formula; space group; functional; result
Y4MgAg2Zn; R-3m; r2SCAN meta-GGA; "energy above the convex hull 25 meV/atom; crystal binding energy relative to isolated atoms 3.44 eV atom⁻¹; DOS(E_F) 0.84 per eV per atom; Sommerfeld parameter γ from the bare DOS at E_F 15.76 mJ/(mol K²); density 5.61 g/cm^3"
La2Cu2Ag; P4/mbm; r2SCAN meta-GGA; "energy above the convex hull 40 meV/atom; crystal binding energy relative to isolated atoms 3.89 eV atom⁻¹; DOS(E_F) 0.73 per eV per atom; Sommerfeld parameter γ from the bare DOS at E_F 8.65 mJ/(mol K²); density 7.30 g/cm^3"
Ca5In4Sn; P4/mmm; r2SCAN meta-GGA; "energy above the convex hull 48 meV/atom; crystal binding energy relative to isolated atoms 2.92 eV atom⁻¹; DOS(E_F) 0.42 per eV per atom; Sommerfeld parameter γ from the bare DOS at E_F 9.9 mJ/(mol K²); density 4.57 g/cm^3; energy of formation including the spin-orbit interaction -0.598 eV atom⁻¹"
Li2B24C; P-4n2; r2SCAN meta-GGA; "energy above the convex hull 14 meV/atom; crystal binding energy relative to isolated atoms 6.02 eV atom⁻¹; DOS(E_F) 0.18 per eV per atom; Sommerfeld parameter γ from the bare DOS at E_F 11.6 mJ/(mol K²); density 2.42 g/cm^3"
Pb2FeIrO8; Cmmm; r2SCAN meta-GGA; "energy above the convex hull 96 meV/atom; crystal binding energy relative to isolated atoms 4.36 eV atom⁻¹; DOS(E_F) 0.06 per eV per atom; Sommerfeld parameter γ from the bare DOS at E_F 1.7 mJ/(mol K²); density 8.85 g/cm^3; energy of formation including the spin-orbit interaction -0.984 eV atom⁻¹"
ZrCuZn; P-6m2; r2SCAN meta-GGA; "energy above the convex hull 51 meV/atom; crystal binding energy relative to isolated atoms 3.92 eV atom⁻¹; DOS(E_F) 0.60 per eV per atom; Sommerfeld parameter γ from the bare DOS at E_F 4.23 mJ/(mol K²); density 7.69 g/cm^3"
SrZn2Sb2; P-3m1; r2SCAN+rVV10; "energy above the convex hull 0.0 meV/atom; crystal binding energy relative to isolated atoms 2.77 eV atom⁻¹; DOS(E_F) 0.01 per eV per atom; Sommerfeld parameter γ from the bare DOS at E_F 0.10 mJ/(mol K²); density 5.73 g/cm^3; energy of formation including the spin-orbit interaction -0.593 eV atom⁻¹"
Li5Sr2Ag5; Pmmm; r2SCAN meta-GGA; "energy above the convex hull 12 meV/atom; crystal binding energy relative to isolated atoms 2.34 eV atom⁻¹; DOS(E_F) 0.37 per eV per atom; Sommerfeld parameter γ from the bare DOS at E_F 10.6 mJ/(mol K²); density 4.80 g/cm^3"
Ca2LaNi9; R-3m; r2SCAN meta-GGA; "energy above the convex hull 0.0 meV/atom; crystal binding energy relative to isolated atoms 4.34 eV atom⁻¹; DOS(E_F) 0.62 per eV per atom; Sommerfeld parameter γ from the bare DOS at E_F 17.4 mJ/(mol K²); density 7.14 g/cm^3"
Ca3Y3Si4; Amm2; r2SCAN meta-GGA; "energy above the convex hull 60 meV/atom; crystal binding energy relative to isolated atoms 4.38 eV atom⁻¹; DOS(E_F) 0.45 per eV per atom; Sommerfeld parameter γ from the bare DOS at E_F 10.6 mJ/(mol K²); density 3.36 g/cm^3"
YNi11Si; C2/m; r2SCAN meta-GGA; "energy above the convex hull 42 meV/atom; crystal binding energy relative to isolated atoms 4.85 eV atom⁻¹; DOS(E_F) 1.04 per eV per atom; Sommerfeld parameter γ from the bare DOS at E_F 31.7 mJ/(mol K²); density 8.25 g/cm^3"
SrPd2GeSi; P4/nmm; r2SCAN meta-GGA; "energy above the convex hull 24 meV/atom; crystal binding energy relative to isolated atoms 4.44 eV atom⁻¹; DOS(E_F) 0.46 per eV per atom; Sommerfeld parameter γ from the bare DOS at E_F 5.40 mJ/(mol K²); density 6.97 g/cm^3"
Ca7Pt2Ag2; Imm2; r2SCAN meta-GGA; "energy above the convex hull 45 meV/atom; crystal binding energy relative to isolated atoms 3.42 eV atom⁻¹; DOS(E_F) 0.49 per eV per atom; Sommerfeld parameter γ from the bare DOS at E_F 12.8 mJ/(mol K²); density 4.78 g/cm^3; energy of formation including the spin-orbit interaction -0.517 eV atom⁻¹"
IrBr3Cl; Cc; r2SCAN+rVV10; "energy above the convex hull 50 meV/atom; crystal binding energy relative to isolated atoms 3.03 eV atom⁻¹; DOS(E_F) 0.37 per eV per atom; Sommerfeld parameter γ from the bare DOS at E_F 4.30 mJ/(mol K²); density 5.96 g/cm^3; energy of formation including the spin-orbit interaction -0.376 eV atom⁻¹"
Cu2AuAlS4; I-42m; r2SCAN meta-GGA; "energy above the convex hull 99 meV/atom; crystal binding energy relative to isolated atoms 3.82 eV atom⁻¹; DOS(E_F) 0.78 per eV per atom; Sommerfeld parameter γ from the bare DOS at E_F 14.72 mJ/(mol K²); density 5.23 g/cm^3; energy of formation including the spin-orbit interaction -0.498 eV atom⁻¹"
CeU4O10; R-3m; r2SCAN+U; "energy above the convex hull 13 meV/atom; DOS(E_F) 0.43 per eV per atom; Sommerfeld parameter γ from the bare DOS at E_F 15.3 mJ/(mol K²); density 10.14 g/cm^3; electronic density of states N(E_F) with SO coupling 0.44 per eV per atom"